Calculated properties

## Rb2MgMnH6 (P-3m1)
r2SCAN shifted to the HSE06 gap results
real part of the refractive index at 589 nm with the electric field perpendicular to c: 1.72
n (E ∥ c, λ = 589 nm): 1.83